We ran r²SCAN on the Mn-Co-Ni-Pd compound Mn8Co10NiPd (space group I4/mmm) (at 5 GPa) and found that its net moment is 1.85 μB/atom.

We ran r2SCAN+rVV10 shifted to the HSE06 gap on Cs2CeU2Se6 (space group C2/m) and found that its refractive index at long wavelengths is 2.89, its electronic permittivity is 8.34, its refractive index at 589 nm is 2.10, its birefringence at long wavelengths is 1.436, its birefringence at 589 nm is 0.210 and its onset of direct absorption at 1 per μm is 0.66 eV.

When an Al_Si center in silica (space group Cc) (Wyckoff site 4a, x = 0, y = 0.13, z = 0) is calculated with HSE (remark: further charges may be stable), the transition level above valence band (0/-1) is 1.42 eV and the transition level below conduction band (0/-1) is 6.07 eV.

We ran r2SCAN+rVV10 on In4CdP4Se (space group R3m) and found that its energy above hull is 11 meV/atom, its cohesive energy is 3.30 eV/atom and its density is 4.94 g/cm³.

We ran r2SCAN shifted to the HSE06 gap on barium samarium platinum oxide (BaSm2PtO5) (space group P4/mbm) and found that its refractive index at long wavelengths is 2.21, its electronic permittivity is 4.89, its refractive index at 589 nm is 2.28, its birefringence at long wavelengths is 0.040, its birefringence at 589 nm is 0.049 and its Abbe number is 26.

When the Hf-Zr-Ga compound HfZr3Ga2 (space group Fmm2) is calculated with r²SCAN, the volume is 20.1 Å³/atom.

When Mg diffusion via vacancies in güggenite (MgCu2O3) (ion charge: 2, path: the easiest that leads in all three directions) is calculated with r2SCAN on a learned potential's paths, the migration barrier in all three directions is 4.59 eV.

We ran r²SCAN on the Mg-Cu-Ga compound Mg5Cu2Ga5 (space group C2/m) and found that its states at the Fermi level is 0.30 per eV per atom.

We ran HSE on MoGeP (space group P4/nmm) and found that its lowest optical phonon at the zone centre (negative if imaginary) is 140.4 cm⁻¹.

When barium nickel bismuth oxide (BaNiBiO6) (space group P312) (at the lattice parameters of BaPtBiO6) is calculated with GGA-PBEsol, the lowest optical phonon at the zone centre (negative if imaginary) is 76.07 cm⁻¹.

When Sc4AsSe3 (space group Cmmm) is calculated with r²SCAN, the absorption of a small sphere in water (400 to 700 nm) is 16 μm²/μm³ and the absorption of a small sphere in water (700 to 1350 nm) is 23 μm²/μm³.

We ran r2SCAN+U on the chromium(II) chloride (100) surface (space group Pnnm) (Cl-terminated, with Cr beneath, from the bulk band edges) and found that its surface ionization energy is 6.42 eV.

When the Ti-Mn-Al compound Ti3Mn2Al3 (space group Immm) is calculated with r²SCAN, the log moment slope with log volume is 1.68 and the hydrostatic bulk modulus is 96.9 GPa.

We ran r2SCAN+rVV10 on monolayer HfSe2 on TaN(100) and found that its unrelaxed work of separation is 1.47 J/m², its spacing is 2.69 Å, its work function of the contact is 3.13 eV and its change of vacuum level on adding the sheet is 1.64 eV.

When Y3Ru2In (space group P4/mmm) (-2% biaxial strain in the (110) plane) is calculated with r²SCAN, the lattice constant a is 3.463 Å, the lattice constant c is 10.74 Å, the density is 7.532 g/cm³, the mean distance to the nearest neighbour is 2.931 Å, the shortest distance from Y to its first shell of neighbours is 2.862 Å and the longest distance from Y to its first shell of neighbours is 3.463 Å.

When CdAg2SiS4 (space group I-42m) is calculated with r²SCAN, the mean electron mass is 0.21 m_e.